Computed values

MgCu6Al8 (R-3) | DFT-r2SCAN (remark: metallic, and in good metals electrons carry most of the heat) | ratio of bulk modulus to shear modulus: 1.71 | longitudinal sound velocity: 6.50 km s⁻¹ | transverse speed of sound: 3.72 km s⁻¹ | average speed of sound: 4.14 km s⁻¹ | Debye temperature (Θ<sub>D</sub>): 502 K | minimum lattice thermal conductivity κ<sub>min</sub>: 1.3 W m-1 K-1